Simulation summary

| formula | space group | functional | result |
|---|---|---|---|
| Lu3AlO6 | R3 | r2SCAN meta-GGA | conventional cell volume (hexagonal axes, Z = 3) 361.5 Å³ |
| Li₂WS₄ | No. 121 | vdW-DF-cx | volume of the unit cell 338.8 Å³; number of formula units Z 2 |
| CaMgIrCu₃ | No. 160 | r2SCAN meta-GGA | volume of the conventional unit cell (hexagonal axes, 18 atoms) 281.0 Å³ |
| Tl₂HfSe₃ | No. 11 | r2SCAN+rVV10 | unit cell volume 333.1 Å³; number of formula units Z 2 |
| MnZn₂ | No. 141 | r2SCAN meta-GGA | cell volume V (24 atoms) 333.8 Å³ |
| SrZnBiF | No. 129 | DFT (PBEsol) | volume of the conventional unit cell 177.6 Å³; number of formula units Z 2 |
| HfTiAg | P4/nmm | r2SCAN meta-GGA | cell volume 112.4 Å³; number of formula units Z 2 |
| UO2Cl2 | R-3m | MACE-MPA-0+D3(BJ) (machine-learned potential) | unit cell volume (hexagonal axes, Z = 3) 308.6 Å³ |
| Sr₂IrH₅ | No. 107 | MACE-MPA-0 (machine-learned potential) | conventional cell volume (16 atoms) 225.2 Å³; volume per atom 14.07 Å³ |
| ScAgS₂ | No. 164 | r2SCAN meta-GGA | volume of the unit cell 77.11 Å³; number of formula units Z 1 |
| Ni₁₆Si₇PoO₃₂ | No. 215 | B3LYP | unit cell volume 555.0 Å³; number of formula units Z 1; volume per atom 9.910 Å³ |
| Ba₂MnO₃ | No. 71 | HSEsol | conventional cell volume (12 atoms) 197.9 Å³ |